Calculated properties

- AgF11PdZr2 (C2/m, no. 12), neutral Ag vacancy defect, Ag-rich: r2SCAN meta-GGA formation energy before relaxation 1.19 eV
- wurtzite-stannite Cu2S4SiZn, uniaxial strain ε = +1.5% along [001]: DFT (PBEsol) lowest optical phonon frequency at Γ (imaginary shown as negative) 64.92 cm-1, mean electronic dielectric constant ε_∞ 7.719, directionally averaged long-wavelength refractive index 2.778
- Al4AuGe2Sc (R-3m, no. 166): r2SCAN meta-GGA plasma frequency 4.00 eV, square root of the mean-square Fermi velocity 7.39 ×10⁵ m/s, resistivity–mean free path product (ρλ) 23.5 ×10⁻¹⁶ Ω m², minimum unscreened plasma frequency 2.18 eV, maximum Drude plasma frequency 4.65 eV, figure of merit ρλ along the optimal transport axis 17.2 ×10⁻¹⁶ Ω m²
- Ni3CoO4 (I4/mmm): HSE06 hybrid DFT formation energy per atom -1.5 eV atom⁻¹
- YMgScS4 (Imma), electrons: HSE06 + SOC thermopower S with 1e+18 carriers/cm³ at 300 K -402 μV K⁻¹, thermopower S with 1e+19 carriers/cm³ at 300 K -212 μV K⁻¹, thermopower S with 1e+20 carriers/cm³ at 300 K -71 μV K⁻¹, thermopower S with 1e+21 carriers/cm³ at 300 K -42 μV K⁻¹
- NbSe6Sn2 (C2/m, no. 12), under an applied pressure of 1 GPa: r2SCAN+D3(BJ) unit cell dimension a 13.66 Å, length of lattice vector b 3.683 Å, c-axis length 9.009 Å, D_calc 6.034 g/cm^3, average distance from each atom to its closest neighbor 2.633 Å, d_min(Nb–first shell) 2.590 Å
- HfO2 (Pca21), Ti on Hf's site next to interstitial H: PBE0 double donor level (2+/+) above E_v 0.86 eV, donor level (+/0) above E_v 3.77 eV, transition level (0/2−) above E_v 4.72 eV, triple acceptor level (2−/3−) above E_v 5.63 eV
- InAl5As3P3 (P3m1): PET-OMAD-S (machine-learned potential) single-crystal elastic constant C44 30.77 GPa, ν (Hill average) 0.288, calculated Vickers hardness (empirical relation) 5.339 GPa, polycrystalline longitudinal sound velocity 5.821 km/s, polycrystalline transverse sound velocity 3.177 km/s, elastic Debye temperature θ_D 374.1 K
- La3Si2 (P4/mbm, no. 127), Vac(La) migration, path: the easiest: r2SCAN on a learned potential's paths migration barrier 1.00 eV
- Mo3S4Se4W (P3m1, no. 156), for T = 600 K: r2SCAN+rVV10 median velocity of phonons carrying heat along the best-conducting direction 2.8 km/s, median relaxation time τ of the heat carriers in the direction of maximum thermal conductivity 16 ps
- V5Ru6As (Immm): r2SCAN meta-GGA incompressibility 254 GPa
- FeGaRhZr (F-43m, no. 216): BLYP lowest optical phonon frequency at Γ (imaginary shown as negative) 161.7 cm-1